SnZn3S4 in Pm
functional: LDA
remark: doubtful: it relaxed to a cell whose proportions differ from the given one's by over 8%
unit-cell volume (8 atoms): 169.9 Å³

MgCd3Hg2S6 in P3m1
functional: HSE
unit-cell volume (12 atoms): 302.3 Å³

Cs5InCl6 in C2/m
functional: r2SCAN+rVV10
unit-cell volume: 951.4 Å³
number of formula units Z: 2

Ru3Pt in Imm2
functional: r²SCAN
unit-cell volume (8 atoms): 111.4 Å³

NbN in I41md
functional: LAK
unit-cell volume: 91.42 Å³
number of formula units Z: 4
volume per atom: 11.43 Å³

In3TiCu2O6 in C2/m
functional: MACE-MPA-0 (machine-learned potential)
unit-cell volume (Z = 4): 706.3 Å³
volume per atom: 14.71 Å³

Heusler LiPd2Ge
functional: GGA-PBE
unit-cell volume: 225.2 Å³
number of atoms in the cell: 16

Zr3O in P6322
functional: SevenNet-0 (machine-learned potential)
unit-cell volume (8 atoms): 146.1 Å³

Bi2NiHfO6 in R-3m
functional: r2SCAN+U+rVV10
unit-cell volume (hexagonal axes): 411.9 Å³
number of formula units Z: 3

CsRbBr2 in R-3m
functional: PET-MAD-S 1.6 (machine-learned potential)
unit-cell volume (hexagonal axes, 12 atoms): 541.8 Å³

Ti3PbC2 in P63/mmc
functional: r²SCAN
unit-cell volume: 164.3 Å³
number of atoms in the cell: 12

ThHfZr2N4 in R3m
functional: r²SCAN
unit-cell volume (hexagonal axes, Z = 3): 313.2 Å³
volume per atom: 13.05 Å³